DFT results

r2SCAN+rVV10 gives C10H10Cl10Cu3N2 [P-1, no. 2] a VB1–VB2 splitting in the spin channel of the VBM of 0.09 eV and a ΔE to VB top of opposite spin of 0.02 eV.

DFT (r2SCAN) predicts that Ca2AlRuO6 [P4/mmm, no. 123] has a VB1–VB2 splitting in the spin channel of the VBM of 0.00 eV.

r2SCAN+U+rVV10 gives MnF4 [C2/c, no. 15] a VB1–VB2 splitting in the spin channel of the VBM of 0.00 eV.

DFT (r2SCAN) gives leningradite PbCu3V2O8Cl2 a VB1–VB2 splitting in the spin channel of the VBM of 0.05 eV.

r2SCAN+U gives MgNi2O3 [Immm, no. 71] a VB1–VB2 splitting in the spin channel of the VBM of 0.00 eV.

r2SCAN+rVV10 predicts that Tl2Bi2USe6 [C2/m, no. 12] has a VB1–VB2 splitting in the spin channel of the VBM of 0.00 eV.

r2SCAN+rVV10 predicts that NiPSe3 [R-3, no. 148] has a VB1–VB2 splitting in the spin channel of the VBM of 0.01 eV.

r2SCAN+U+rVV10 predicts that Cs2MoBr5Cl [Fmm2, no. 42] has a VB1–VB2 splitting in the spin channel of the VBM of 0.01 eV.